Task: estimate the DFT-r2SCAN result for Rh₂MoGa in P4/mmm, #123.
Answer: V_zz(Ga) -2.65 ×10²¹ V/m², EFG asymmetry (Ga) 0.00, Ga quadrupolar coupling constant C_Q (absolute value) 11.0 MHz and highest nuclear quadrupole resonance frequency of gallium 5.48 MHz

Q: What does r²SCAN with HSE06 band edges give for interstitial F in IrF3 in R-3c?
A: The number of unpaired electrons in the +1 charge state is 0.00, the number of unpaired electrons in the 0 charge state is 1 and the number of unpaired electrons in the -1 charge state is 0.00.

Task: estimate the DFT-r2SCAN result for BaCo₈P₄ in I4/m, #87.
Answer: maximum sphere-projected spin moment 1.05 μB and min E(other magnetic orders) − min E(altermagnetic orders) -30 meV per magnetic atom

Task: estimate the DFT-r2SCAN result for CrFePd₄ in P4/mmm, #123.
Answer: stiffness matrix element C11 266 GPa, stiffness matrix element C12 88.0 GPa, stiffness matrix element C13 141 GPa, stiffness matrix element C33 231 GPa, stiffness matrix element C44 90.7 GPa and stiffness matrix element C66 39.5 GPa

Task: estimate the DFT-r2SCAN result for Nb2AuC in R-3m.
Answer: average interband contribution to Im(ε) in the 800–2500 nm range 32

Q: What does TASK give for Ca2Cu2HfS5 in C2/m?
A: The theoretical TASK lowest direct band gap minus fundamental band gap is 0.22 eV.

Task: estimate the DFT-r2SCAN result for Cs₆Pd₃C₄ in R-3, #148.
Answer: theoretical density 5.06 g/cm³, energy above the lowest-energy combination of other phases 54 meV atom⁻¹ and cohesive energy 3.60 eV/atom

Task: estimate the r²SCAN+U result for BiFeSbO₆ in P312, #149.
Answer: V_zz(Sb) 4.21 ×10²¹ V/m², EFG asymmetry (Sb) 0.00, Sb quadrupolar coupling constant C_Q (absolute value) 55.3 MHz, highest nuclear quadrupole resonance frequency of antimony 16.6 MHz, V_zz(O) -10.1 ×10²¹ V/m² and EFG asymmetry (O) 0.61

Q: What does r²SCAN+U give for CaLaFeMoO₆ in Pc, #7?
A: The m_e* (DOS) is 2.8 m_0, the effective density of states in the conduction band at room temperature is 1.2e+20 cm⁻³, the ΔE to next CB (same spin) is 0.00 eV, the separation between E_c↑ and E_c↓ is 1.27 eV, the hole effective mass is 3.8 m_0 and the density of states effective mass of holes is 3.9 m_0.

Q: What does DFT-r2SCAN give for Zr2PtN in Cmcm?
A: The average Bader charge of Zr is 1.71 e, the average Bader charge of Pt is -1.46 e and the average Bader charge of N is -1.96 e.

Q: What does MACE-MPA-0 (machine-learned potential) give for MnHfO₃ in R-3, #148?
A: The compression modulus is 156 GPa.

Task: estimate the DFT-r2SCAN result for Ba₂SrPt₉ in R-3m, #166.
Answer: bare Drude plasma energy 2.97 eV, lowest bare plasma energy over all polarisations 2.36 eV, localised surface plasmon Q factor (−ε_1/ε_2) for 633 nm light 0.21, total solar absorptance of an opaque surface 41 %, T_lum (film thickness 10 nm) 23 % and spectral width of the hyperbolic regime 0.00 eV

Task: estimate the DFT-r2SCAN result for AgTaF₆ in R-3, #148.
Answer: average atomic basin volume of silver from Bader analysis 20.7 Å3, average atomic basin volume of tantalum from Bader analysis 8.7 Å3 and average atomic basin volume of fluorine from Bader analysis 16.2 Å3

Task: estimate the DFT-r2SCAN result for YCoGe in P4/nmm.
Answer: electron occupation of the 4p subshell per germanium atom 3.3 and occupied Ge 4p band center relative to the Fermi level -3.00 eV

Q: What does DFT-r2SCAN give for Ge₂O₃F₂ in P-1, #2 (at 600 K)?
A: The phononic part of the thermal conductivity is 4.3 W/(m K), the isotopically pure κ_ph is 4.3 W/(m K), the lattice thermal conductivity at a grain size of 100 nm is 3.6 W/(m K), the lattice contribution to the thermal diffusivity is 1.1 mm²/s, the volumetric heat capacity at constant volume is 3.86 MJ/(m³ K) and the mode-heat-capacity-weighted average anharmonic linewidth as a percentage of frequency is 3.7.

Task: estimate the a dielectric-dependent hybrid with spin–orbit coupling result for the Pb0.5Sr0.5SnO3/Ca0.5Ba0.5ZrO3 interface on a (001) Pb0.5Sr0.5SnO3 substrate.
Answer: barrier height for holes going from Pb0.5Sr0.5SnO3 to Ca0.5Ba0.5ZrO3 0.964 eV, theoretical E_g(Pb0.5Sr0.5SnO3) 3.290 eV and theoretical E_g(Ca0.5Ba0.5ZrO3) 5.546 eV

Q: What does DFT-r2SCAN give for CaIrGaSn in C2/m, #12 (remark: metallic, and in good metals electrons carry most of the heat)?
A: The ratio of bulk modulus to shear modulus is 1.89, the longitudinal speed of sound is 3.93 km/s, the transverse speed of sound is 2.19 km/s, the Debye velocity is 2.44 km/s, the Debye temperature is 264 K and the minimum lattice thermal conductivity κ_min is 0.61 W/(m K).

Q: What does r²SCAN with HSE06 band edges give for ScGa2 on InAlP2(110) (remark: this method failed its lab check)?
A: The n-type SBH is 0.92 eV and the p-type SBH is 1.31 eV.

Task: estimate the DFT-r2SCAN result for MgGaRhO₄ in P4₁22, #91 (at 300 K).
Answer: κ_L along a in a single 100 nm grain 11 W/(m K), lattice thermal conductivity along the b axis within a single 100 nm grain 11 W/(m K) and grain-interior phonon thermal conductivity parallel to c at 100 nm grain size 11 W/(m K)

Task: estimate the Boltzmann equation in PET-MAD, on a structure that the potential relaxed and DFT didn't result for ZnPd₃O₇ in C2/m, #12 (temperature: 300).
Answer: wave-like tunneling fraction of κ_L at room temperature from the Boltzmann transport equation with a machine learning potential 2.00 %, Γ_4ph/Γ_total of heat-carrying modes (300 K, BTE, ML potential) 13.0 %, mean free path above which phonons carry half of the heat at room temperature (Boltzmann transport, machine-learned potential) 67.0 nm, MLIP lattice thermal conductivity in the a direction at room temperature from the phonon BTE 15.42 W/(m K), lattice thermal conductivity κ_b at room temperature from BTE calculations with an ML potential 26.79 W/(m K) and κ_ph ∥ c (300 K, BTE, ML potential) 17.58 W/(m K)

Task: estimate the DFT-r2SCAN result for ZnO in P63/mmc.
Answer: theoretical density 6.87 g/cm³, energy above the lowest-energy combination of other phases 196 meV atom⁻¹ and cohesive energy 3.60 eV/atom
Experiment gives ZnO (P63mc) a cohesive energy of 3.78 eV per atom. Experiment gives ZnO (hexagonal, P63mc) a density of 5.7 g/cm³ (293 K).

Task: estimate the DFT-HSE06 result for La migration by the interstitial mechanism in C in Fd-3m (diamond-cubic, charge +3) (remark: In r2SCAN, with 2 unpaired electrons, a form that isn't compact lies up to 1.6 eV below the one that the barrier counts from).
Answer: migration energy (E_m) for three-dimensional transport 2.80 eV

Task: estimate the DFT-PBEsol result for Pt2PdSi4 in R-3m.
Answer: DOS near E_F (about ±0.2 eV) 0.332 states/eV per atom, G_VRH 39.41 GPa, Hill-averaged Young's modulus 109.8 GPa, elastic tensor component C11 210.0 GPa, elastic tensor component C12 171.6 GPa and elastic tensor component C13 108.2 GPa

Q: What does PET-OMat-S (machine-learned potential) give for a neutral Pt-on-Fe antisite defect (next to 6 Co and 6 Fe) in Fe₂Co₂Pt in R3m, #160 (35-atom cell, from the pure elements)?
A: The formation energy E_f is -0.61 eV.